Calculated properties

Formula & Space group & Method & Volume of the unit cell (Z = 2) [Å³] & Volume per atom [Å³] \\
\hline
HfNb$_2$In & Imm2, no. 44 & DFT-r2SCAN & 157.9 & 19.74 \\